First-principles data

Formula  Symmetry  Theory  Remark  Result
orthorhombic ScGa₃O₆ (scandium gallium oxide)  Pna2₁, orthorhombic  PBE0  -  cell volume V 434.8 Å³; number of atoms in the cell 40; volume per atom 10.87 Å³
rhombohedral IrNaSSe  R3m, rhombohedral  PET-OMAD-S (machine-learned potential)  -  cell volume V (hexagonal axes, 12 atoms) 229.2 Å³
ScHfMo4  F-43m  GGA-PBEsol  -  cell volume V 421.3 Å³; number of formula units Z 4
rhombohedral KHP₂O₆  R32, rhombohedral  GGA-PBEsol  -  cell volume V (hexagonal axes, 30 atoms) 239.8 Å³
Pt  -  GGA-PBE  -  cell volume V 62.31 Å³; number of atoms in the cell 4
monoclinic Se  P2₁/c, monoclinic  LDA  -  cell volume V (32 atoms) 872.5 Å³; volume per atom 27.27 Å³
orthorhombic V₃B₄ (vanadium boride)  Immm, orthorhombic  r²SCAN+D3(BJ)-ATM  -  cell volume V 117.2 Å³; number of formula units Z 2; volume per atom 8.370 Å³
tetragonal Ti₂Ni₂In intermetallic  P4/mbm, tetragonal  PET-OMat-S (machine-learned potential)  -  cell volume V 150.1 Å³; number of atoms in the cell 10; volume per atom 15.01 Å³
C10H15Cl2CrO  P-1  r²SCAN+rVV10  -  cell volume V (58 atoms) 569.0 Å³
Al3BO6  Pnma  r²SCAN  -  cell volume V (Z = 4) 330.4 Å³
monoclinic Y₅AsSe₅  C2/m, monoclinic  r²SCAN+rVV10  -  cell volume V (Z = 2) 565.6 Å³
tetragonal NbVO₅ (niobium vanadium oxide)  P4/nmm, tetragonal  PBEsol+U  -  cell volume V 186.6 Å³; number of formula units Z 2; volume per atom 13.33 Å³
orthorhombic Re₃RuNi₂O₁₁F  Amm2, orthorhombic  r²SCAN  -  cell volume V (Z = 2) 386.3 Å³
Mg2AgCl5  Cmcm  PET-MAD-S 1.6 (machine-learned potential)  -  cell volume V 733.7 Å³; number of atoms in the cell 32
cubic La₄Ge₃ (lanthanum germanide)  I4̄3d, cubic  HSE  -  cell volume V 830.8 Å³; number of formula units Z 4
monoclinic NaP₄N₇  C2/c, monoclinic  HSE  -  cell volume V (48 atoms) 528.5 Å³
triclinic GaAlCdSe₃Te  P1, triclinic  r²SCAN+SOC  -  cell volume V 195.1 Å³; number of formula units Z 1
tetragonal SrCr₂C₂ (strontium chromium carbide)  I4/mmm, tetragonal  GGA-PBEsol  -  cell volume V (10 atoms) 137.7 Å³
trigonal CsHgBiF₆ (cesium mercury bismuth fluoride)  P3, trigonal  vdW-DF3-opt1  -  cell volume V 139.9 Å³; number of atoms in the cell 9; volume per atom 15.55 Å³
rhombohedral La₂Ni₄Zn₃ intermetallic  R3̄m, rhombohedral  GGA-PBE  -  cell volume V (hexagonal axes, 54 atoms) 907.2 Å³; volume per atom 16.80 Å³
trigonal Mn₂AtBr₃  P3̄m1, trigonal  r²SCAN+U+rVV10  -  cell volume V (Z = 2) 357.6 Å³
hexagonal NbN (niobium nitride)  P6₃mc, hexagonal  GGA-PBEsol  -  cell volume V 51.18 Å³; number of atoms in the cell 4
L12 PtNi₃  -  PET-OMat-S (machine-learned potential)  -  cell volume V 48.44 Å³; number of formula units Z 1; volume per atom 12.11 Å³
orthorhombic V₂O₃ (vanadium oxide)  Ibca, orthorhombic  r²SCAN+U  -  cell volume V 832.8 Å³; number of atoms in the cell 80
La3B2C2O2  C2/m  GGA-PBEsol  -  cell volume V 259.0 Å³; number of atoms in the cell 18
monoclinic AgCu₂I₄ (silver copper iodide)  C2, monoclinic  SevenNet-l3i5 (machine-learned potential)  -  cell volume V 477.7 Å³; number of atoms in the cell 14
Mg2SnO4  P-3m1  MACE-MPA-0 (machine-learned potential)  -  cell volume V 175.3 Å³; number of atoms in the cell 14; volume per atom 12.52 Å³
orthorhombic CoHf₂O₅ (cobalt hafnium oxide)  Cmcm, orthorhombic  PBE+U  -  cell volume V 432.3 Å³; number of atoms in the cell 32; volume per atom 13.51 Å³
AlIn3  I4/mmm  PET-OMAD-S (machine-learned potential)  doubtful: it relaxed to a cell whose proportions differ from the given one's by over 8%  cell volume V (8 atoms) 188.3 Å³
VSi  Fm-3m  PET-OMat-S (machine-learned potential)  -  cell volume V 116.7 Å³; number of atoms in the cell 8
orthorhombic CuGa₁₄TaN₁₆ (copper gallium tantalum nitride)  Pmm2, orthorhombic  r²SCANh  -  cell volume V (Z = 1) 367.0 Å³; volume per atom 11.47 Å³
monoclinic HfReSn₂S₈ (hafnium rhenium tin sulfide)  C2/m, monoclinic  GAM  -  cell volume V (Z = 2) 573.8 Å³; volume per atom 23.91 Å³